Computed values

r2SCAN+D3(BJ)+SOC run on BaRh2Sn (Pmmn) finished: volume = 24.0 A^3/atom
r2SCAN+rVV10 run on β-SeO2 (Pmc2_1), (0 1 0) surface, O-terminated, with SeO beneath finished: γ_surf = 0.44 J m-2
HSE run on C9H7BrO2 (P1) finished: theoretical E_g = 3.62 eV
r²SCAN run on Ba3Ga2N4 (Pnna), at 600 K finished: size of cubic forces relative to harmonic forces in per cent for classical thermal motion = 25, percentage contribution of four-phonon processes to the scattering of heat-carrying phonons = 11, Wigner coherence term as a percentage of total κ_L = 39
r2SCAN+rVV10 shifted to the HSE06 gap run on ZnBa2PN (P2_1/m) finished: theoretical absorption onset energy minus bandgap = 0.33 eV, direct absorption onset at α = 10 μm⁻¹ = 2.18 eV, α at 589 nm (direct transitions only) = 4.6 per μm, photovoltaic efficiency limit of a 0.5 μm film from direct optical transitions = 22.3 %
r2SCAN+rVV10 run on ScSb(100)/CrN(100) stack finished: minimum interfacial distance = 2.27 angstrom, interface dipole (ID) = 0.47 eV
r2SCAN+rVV10 run on C10H10O3 (P-1) finished: E_hull = 195 meV per atom, cohesive energy of the solid = 5.02 eV/atom, ρ_calc = 1.46 g/cc
r²SCAN run on HfTiCAs (P6_3mc) finished: electronic density of states near the Fermi level (within about 0.2 eV) = 0.566 states/eV per atom
r²SCAN run on Y3CrS6 (Pnnm) finished: specific heat at constant volume at 298 K = 0.443 J g⁻¹ K⁻¹
r2SCAN+rVV10 run on GaIn2LaBr6 (R3) finished: average Bader volume of La = 22.2 Å³, average Bader volume of In = 34.4 Å³, average Bader volume of Ga = 25.4 Å³, average Bader volume of Br = 39.9 Å³
r²SCAN run on Hf3MgB8 (P6/mmm) finished: ρ_calc = 9.07 g/cc, energy relative to competing phases = 12 meV per atom, cohesive energy of the solid = 6.71 eV/atom, density of states at the Fermi energy = 0.09 per eV per atom
r2SCAN and HSE06 run on Sr2DyRuO6 (P21/c) finished: total (electronic + ionic) dielectric constant = 21.9
r²SCAN run on Pt3TiY2Ge4 (P-4m2) finished: imaginary part of the interband dielectric function at 3 eV = 12, imaginary part of the interband dielectric function at 5 eV = 8.5
r2SCAN+U run on VTiO4 (C2/m) finished: effective density of states for holes at T = 300 K = 3.4e+20 per cm³, energy offset ΔE to the next same-spin valence band = 0.03 eV, ΔE to VB top of opposite spin = 2.05 eV
r²SCAN run on CdLiBO3 (P-1) finished: vib. free energy (50 K) = 90 meV per atom, vib. free energy (100 K) = 88 meV per atom, vib. free energy (200 K) = 80 meV per atom, vib. free energy (298 K) = 65 meV per atom, vib. free energy (600 K) = -12 meV per atom, vib. free energy (1000 K) = -165 meV per atom
PET-OMAD-S (machine-learned potential) run on Si2GeSn (P-4m2) finished: formation enthalpy = 0.10 eV/atom
r2SCAN and HSE06 run on Cr2OSe (P2_1/m) finished: strongest infrared line wavenumber = 532 1/cm, infrared intensity I_IR of the strongest IR-active phonon = 715 km/mol, summed IR intensity ΣI_IR = 1893 km/mol, maximum polar-mode LO frequency ω_LO = 601 1/cm
r²SCAN run on Sc3SeS2 (P-3m1) finished: total magnetic moment per atom = 0.00 μ_B/atom
r2SCAN+rVV10 run on Mg2In4Bi3 (P-1) finished: resistivity–mean free path product along the worst axis = 23.9 ×10⁻¹⁶ Ω m²
vdW-DF-C09 run on SrMg2H6 (P-31m) finished: lowest optical-branch frequency at the BZ center (negative for an imaginary mode) = 71.79 1/cm
r²SCAN run on half-Heusler ScPtSb (F-43m) (remark: signs depend on the cell's orientation) finished: lattice-mediated part of the Pockels coefficient r41 = -1.04 pm/V
r²SCAN run on Ir3Ni2Y (P6/mmm) finished: C11 = 359 GPa, C12 = 183 GPa, C13 = 144 GPa, C33 = 398 GPa, C44 = 101 GPa
r2SCAN with HSE06 band edges run on Ba2BO3Br (P-3m1), Br_O defect, under the most favorable growth conditions for the defect finished: defect formation energy ΔH_D,q (q = 0, E_F = E_V) = 2.20 eV, defect formation energy ΔH_D,q (q = -1, E_F = E_V) = 5.70 eV
r2SCAN+rVV10 with HSE06 band edges run on GaAs(110)/trigonal Si3N4(10-10) heterointerface finished: hole barrier from the film into the substrate = 1.89 eV, electron barrier from the substrate into the film = -2.95 eV
OFR2 run on In3CdBa (I-4m2) finished: electronic density of states near the Fermi level (within about 0.2 eV) = 0.316 states/eV per atom
r²SCAN run on LaAgAu (P-6m2) finished: formation enthalpy = -0.61 eV/atom
r²SCAN run on PtNiSi2 (P2_1/m) finished: electric field gradient V_zz at Ni = -2.48 ×10²¹ V/m², η of the EFG at Ni = 0.17, magnitude of C_Q(Ni) = 9.73 MHz, highest pure quadrupole resonance frequency of nickel = 4.89 MHz
r²SCAN run on AlMn2Na5F12 (P-1), (1 1 0) surface finished: γ_surf = 0.48 J m-2
r2SCAN+rVV10 run on C8H18Cl4Si2 (P-1) finished: shortest C–H distance = 1.09 angstrom, shortest C–C distance = 1.53 angstrom, shortest Si–C distance = 1.88 angstrom, shortest Si–Cl distance = 2.07 angstrom
SCAN+rVV10 run on HfAg5 (P4/mmm) finished: volume = 17.4 A^3/atom
r²SCAN run on Ca2Cu4ZnGa3 (P-4m2) finished: Fermi-level density of states = 0.45 per eV per atom
SevenNet-0 (machine-learned potential) run on Sn2SeO5 (P-42_1c) finished: C44 = 11.44 GPa, Hill-averaged Poisson ratio = 0.243, longitudinal wave speed c_L in a polycrystal = 2.516 km s⁻¹, transverse acoustic velocity v_T in polycrystalline form = 1.467 km s⁻¹, Debye temperature (elastic) = 181.3 K